First-principles data

[DFT (PBEsol)] monoclinic TaNbO₅ (space group #10): volume of the unit cell = 191.6 Å³, number of formula units Z = 2
[PET-MAD-S 1.6 (machine-learned potential)] trigonal SnHgBe₂Te₄ (space group #156): unit cell volume (Z = 1) = 239.1 Å³, volume per atom = 29.88 Å³
[DFT (PBEsol)] tetragonal CaY₂InC (space group #123): cell volume = 118.1 Å³, number of formula units Z = 1
[DFT (LDA)] Al2PAs (space group P-4m2): cell volume = 84.79 Å³, number of formula units Z = 1, volume per atom = 21.20 Å³
[DFT (PBEsol)] K2LaO6At (space group Fm-3m): conventional cell volume (Z = 4) = 646.9 Å³
[DFT (LDA)] SnGe3Se4 (space group Pm): unit-cell volume = 182.1 Å³, number of formula units Z = 1
[SevenNet-l3i5 (machine-learned potential)] tetragonal BaZn₃In (space group #107): volume of the conventional unit cell = 250.2 Å³, number of atoms in the cell = 10
[DFT (r2SCAN)] monoclinic BaSrCaAu₂ (space group #12): cell volume (Z = 4) = 716.0 Å³
[PET-OMat-S+D3(BJ) (machine-learned potential)] orthorhombic HfO₂ (space group #31): unit cell volume (Z = 2) = 66.51 Å³
[DFT (r2SCAN)] orthorhombic Y₂Mg₃Fe₂ (space group #65): unit cell volume = 315.8 Å³, number of atoms in the cell = 14, volume per atom = 22.56 Å³
[DFT (r2SCAN)] antifluorite K₂O: unit cell volume (Z = 4) = 257.9 Å³
[AM05] orthorhombic TiSiO₄ (space group #65): volume of the conventional unit cell = 109.5 Å³, number of formula units Z = 2, volume per atom = 9.126 Å³
[r2SCAN+rVV10] triclinic Ba₅Hf₂S₁₁ (space group #1): unit cell volume (Z = 1) = 502.0 Å³
[PET-OMat-S (machine-learned potential)] Sn2SeS (space group I41/amd): unit cell volume = 422.3 Å³, number of formula units Z = 4, volume per atom = 26.39 Å³
[DFT (r2SCAN)] orthorhombic Nb₃P₂ (space group #62): unit cell volume = 318.4 Å³, number of atoms in the cell = 20
[DFT (r2SCAN)] MgSrAu2Zn2 (space group P-3m1): unit cell volume = 126.4 Å³, number of formula units Z = 1
[DFT (PBE)] SrBe2Si2 (space group I4/mmm): unit cell volume = 162.3 Å³, number of atoms in the cell = 10, volume per atom = 16.23 Å³
[hybrid DFT (HSE06)] orthorhombic Ca₇MgC₁₆ (space group #69): conventional cell volume (96 atoms) = 1608 Å³
[vdW-DF3-opt1] monoclinic MgPb₂SnSe₂S₂ (space group #10): volume of the unit cell = 199.1 Å³, number of formula units Z = 1, volume per atom = 24.89 Å³
[rev-vdW-DF2] orthorhombic InSbTe (space group #62): unit-cell volume = 404.6 Å³, number of atoms in the cell = 12
[PET-OMat-S (machine-learned potential)] orthorhombic Cr₂B₃ (space group #63): cell volume V (20 atoms) = 157.5 Å³
[r2SCAN+rVV10] monoclinic TlBiF₈ (space group #4): unit cell volume = 346.6 Å³, number of formula units Z = 2
[DFT (PBE)] trigonal Al₃As₂P (space group #156): unit cell volume (6 atoms) = 135.7 Å³, volume per atom = 22.61 Å³
[DFT (PBEsol)] Bi2TiAlO6 (space group Fm-3m): cell volume V (40 atoms) = 454.2 Å³